First-principles data

Au2Cs3Br in Immm, orthorhombic by hybrid DFT (HSE06) => calculated energy band gap 3.10 eV
ZrBiAgS4 in Imma, orthorhombic, electron transport by HSE06+SOC => peak thermoelectric power factor per relaxation time at 300 K for a thermopower magnitude of 100 μV/K or more 6.4 ×10¹⁰ W/(m K² s)
CsNaRuBr6 in C2 by r²SCAN+rVV10 => distance between the nearest ruthenium and bromine atoms 2.48 Å, distance between the nearest sodium and bromine atoms 2.88 Å, distance between the nearest cesium and bromine atoms 3.51 Å
U3Si in I4/mcm, tetragonal by DFT (r2SCAN) => nearest-neighbour U–U distance 2.83 Å, distance between the nearest uranium and silicon atoms 2.99 Å
InCsSe2 in C2/c, monoclinic, temperature: 300 by Boltzmann equation in r²SCAN+rVV10 => mean κ_lat at T = 300 K obtained by solving the phonon Boltzmann equation with r2SCAN force constants 0.41 W/(m K), 300 K lattice thermal conductivity (LTC) in the lowest-κ direction from r2SCAN Boltzmann transport calculations 0.28 W/(m K), max-to-min anisotropy ratio of the phonon thermal conductivity at 300 K from r²SCAN BTE calculations 1.76, average frequency-normalised phonon broadening at 300 K from r2SCAN including dispersion interactions 6.6 %, relative coherence contribution to the lattice thermal conductivity at 300 K (dispersion-corrected r2SCAN) 35 %
yavapaiite-type BaSnP2O8(001) slab, terminated by half a layer of Ba, with O beneath, from the bulk band edges by DFT (r2SCAN) => surface electron affinity χ -0.38 eV
SnPbTe2(11-20) slab in R3m, rhombohedral, 8.8 Å slab by DFT (LDA) (remark: doubtful: it includes the strain energy of another functional's geometry) => surface energy 0.38 J m⁻²
WCu6O12 in R-3, rhombohedral by DFT (r2SCAN) => G-modulus 41 GPa, Young's modulus 104 GPa
SrIn2F4 in I4/mmm, tetragonal by vdW-DF2 => ΔEf -3.01 eV atom⁻¹
AlHgNO in Pmma, orthorhombic by hybrid DFT (HSE06) => conduction-band effective mass 0.57 mₑ
Pd3CaGe in P4mm, tetragonal by DFT (r2SCAN) => average atomic basin volume of calcium from Bader analysis 13.6 Å3, average atomic basin volume of palladium from Bader analysis 20.7 Å3, average atomic basin volume of germanium from Bader analysis 16.9 Å3
BiSr3As in Pmmn, orthorhombic by r²SCAN+SOC (remark: The undoped crystal's own electrons and holes change the coefficient by 10 μV/K or more up to 10¹⁹ per cm³ at 900 K, and the second set's often at heavier doping and lower temperature too. Those values hang on the gap, and on giving electrons and holes the same relaxation time. r2SCAN usually makes a gap too narrow. HSE06 gives these bands a gap of 0.89 eV) => intrinsic conductivity per unit relaxation time (σ/τ) at T = 600 K 0.0015 ×10¹⁸ per Ω m s, intrinsic conductivity per unit relaxation time (σ/τ) at T = 900 K 0.042 ×10¹⁸ per Ω m s
NaSr3BiO6 in R-3c by DFT (r2SCAN) => εs 13.3
Co5TiHf4NaSb4Te2 in P3m1, trigonal, temperature: 300 by Boltzmann equation in PET-MAD, on a structure that the potential relaxed and DFT didn't => Tr(κL)/3 at 300 K (BTE, ML interatomic potential) 4.48 W/(m K), highest principal lattice thermal conductivity at 300 K from the Peierls–Boltzmann equation with a machine-learned force field 6.21 W/(m K), smallest principal value of the MLIP-based BTE lattice thermal conductivity tensor at 300 K 1.00 W/(m K), max/min LTC anisotropy at 300 K (MLIP-BTE) 6.20, mean phonon thermal conductivity κph at 300 K for isotopically pure material (Boltzmann transport, machine-learned force field) 4.55 W/(m K), average phonon linewidth-to-frequency ratio at 300 K from the Boltzmann transport equation with a machine-learned interatomic potential 0.74 %
KAgTe in P4/nmm by r²SCAN+rVV10 => magnetic moment 0.00 Bohr magnetons per atom
GaAu5Sb in P4/mmm, tetragonal by DFT (r2SCAN) => unscreened Drude plasma energy 6.17 eV, lowest unscreened intraband plasma energy over electric-field directions 5.58 eV, plasmonic quality factor −ε1/ε2 at 633 nm 1.2, solar absorptance of an opaque sample 24 %, visible light transmission (VLT) through a 10 nm film 27 %, spectral width of the hyperbolic regime 0.00 eV
CaAt2 in P-3m1, trigonal, under biaxial strain of +2% in the (0001) plane by HSE06+BSE => n_BSE(589 nm) 2.351
ErSCl in Pmmn, orthorhombic, for T = 600 K by r²SCAN+rVV10 => v_median of heat carriers along the axis of largest κ 1.8 km s⁻¹, median τph (heat carriers, highest-κ direction) 8.3 ps
NiZrH3 in Cmcm, orthorhombic by r²SCAN+SOC (remark: The undoped crystal's own electrons and holes change the coefficient by 10 μV/K or more up to 10²¹ per cm³ at 300 K, up to 10²¹ at 600 K and up to 10²¹ at 900 K, and the second set's often at heavier doping and lower temperature too. Those values hang on the overlap, and on giving electrons and holes the same relaxation time. r2SCAN can close a real gap) => intrinsic conductivity per unit relaxation time (σ/τ) at T = 300 K 320 ×10¹⁸ per Ω m s, intrinsic conductivity per unit relaxation time (σ/τ) at T = 600 K 320 ×10¹⁸ per Ω m s, intrinsic conductivity per unit relaxation time (σ/τ) at T = 900 K 320 ×10¹⁸ per Ω m s
ScMgCsS3 in Cmcm, orthorhombic by r²SCAN+rVV10 => mh* along c 1.5 mₑ, hole mass along the a-axis 1.7 mₑ, hole effective mass along the b axis 2.7 mₑ
Zn4YLa3Ca4 in Cm, monoclinic by SevenNet-0 (machine-learned potential) => ΔEf -0.19 eV atom⁻¹
Sn3ZrLa4 in I4/mcm, tetragonal by DFT (r2SCAN) => La local moment 0.13 μB, Zr local moment 0.70 μB
ScSe in P6_3/mmc, hexagonal by DFT (r2SCAN) => transport spin polarization (negative if minority spins dominate) 0.00 %, minimum plasma frequency over all directions 3.12 eV, largest principal value of the plasma frequency tensor 4.47 eV, bulk resistivity times mean free path, ρ0λ 16.5 10⁻¹⁶ Ω m², ρλ figure of merit along the optimum axis 10.7 10⁻¹⁶ Ω m², ρλ along the worst axis 22.6 10⁻¹⁶ Ω m²
FeSbO2At in P2_1/m, monoclinic by hybrid DFT (HSE06) => calculated energy band gap 1.69 eV